Simulation summary

Calculations on BaCaIr2O8 [C2] with optPBE-vdW yield a net magnetization of 0.17 μB per atom.
Calculations on Ba2F2Fe2OSe2 [I4/mmm, No. 139] with r²SCAN yield a net magnetization of 0.00 μB per atom.
Calculations on AuC5Ta6 [P63/mmc, No. 194] with r²SCAN yield a net magnetization of 0.00 μB per atom.
Calculations on CuFMnO5Te [Pna21, No. 33] with HSE yield a net magnetization of 0.00 μB per atom.